Simulation summary

r2SCAN+U run on Rb2GaVF6 (R-3m) finished: computed Eg^dir = 1.90 eV